{"formula": "Al3Ta2Zn3", "sg": "Pmmm, orthorhombic", "xc": "PET-OMat-S (machine-learned potential)", "B0 [GPa]": 127}
{"formula": "Mn2S4Ti", "sg": "Cm, monoclinic", "xc": "r2SCAN meta-GGA", "B0 [GPa]": 59}